r2SCAN meta-GGA predicts that Ca$_3$Pd$_2$Ag$_3$ intermetallic [P$\bar{6}$2m] has a formation energy per atom of -0.46 eV/atom.